DFT results

HgCd$_4$Te$_5$ in R3m by PET-MAD-S 1.6 (machine-learned potential) → softest optical mode frequency at q = 0 (negative if unstable) 10.53 cm⁻¹
ZrSe$_2$ in Pca2$_1$ by rev-vdW-DF2 → harmonic mean of the directional hole effective masses 0.297 m0
Co$_2$SrSbF$_8$ in P-1 by r2SCAN+U → occupation n_2p per F atom 5.6, DOS-weighted average of E − E$_F$ over occupied F 2p states -7.31 eV
In$_5$C$_3$As in P6$_3$mc by SOGGA11 → density of states within about 0.4 eV of the Fermi energy 0.143 states/eV per atom
Mg3ZnO4 in P-43m, F on O's site, in the growth that favours it most by r2SCAN with HSE06 band edges (remark: further charges may be stable) → E$_{form}$ at the VBM (q = +1) -2.47 eV
CsMoO$_6$P in Fddd by r2SCAN meta-GGA → r2SCAN gap without SOC 3.12 eV
AmNa$_8$Si$_6$O$_{18}$ in R-3m by r2SCAN meta-GGA → occupation n_2p per O atom 5.2, occupied O 2p band center relative to the valence band maximum -3.17 eV
orthorhombic Pb$_2$Sb$_2$O$_7$ in Ima2 by r2SCAN meta-GGA → largest ω$_{LO}$ among the polar modes 758 cm⁻¹
In$_2$Se$_3$ in I4$_1$/amd by r2SCAN+rVV10 → ΔE(VB1–VB2) 0.05 eV
Cs4CuGe2O7 in P-1 by r2SCAN+U → average Bader volume of Cs 36.2 Å^3, average Bader volume of Cu 14.6 Å^3, average Bader volume of Ge 8.3 Å^3, average Bader volume of O 17.8 Å^3
Y$_2$SiO$_5$ in Pnma by r2SCAN with spin–orbit coupling → valence-band spin-splitting energy 0.00 meV, VB spin-splitting coefficient α 0.00 eV Å, conduction-band spin splitting 0.00 meV, conduction-band spin-splitting coefficient α 0.00 eV Å
Zn$_2$Cu$_2$Ba$_3$Sb$_4$ in P-3m1 by r2SCAN+rVV10 → interband part of Im ε(ω) at a photon energy of 0.5 eV 0.32, interband part of Im ε(ω) at a photon energy of 0.75 eV 0.31, interband part of Im ε(ω) at a photon energy of 1 eV 0.39, interband part of Im ε(ω) at a photon energy of 1.25 eV 1.3, interband part of Im ε(ω) at a photon energy of 1.5 eV 5.8, interband part of Im ε(ω) at a photon energy of 2 eV 18